1. Hg3BiClI2 (Pm): DFT-r2SCAN volume 37.9 Å³/atom
2. Ti2Pd4Au3 (C2/m): DFT-r2SCAN elastic constant (C46) 0.5 GPa
3. C9H6O7Sr (P-1): r2SCAN+rVV10 elastic constant (C45) 0.1 GPa, elastic constant (C46) -0.9 GPa, elastic constant (C56) 0.6 GPa
4. Cs3AuIBr (P21/m): r2SCAN+rVV10 energy above hull 96 meV/atom, cohesive energy 2.81 eV/atom, density 4.38 g/cm³, formation energy with spin-orbit coupling -1.282 eV/atom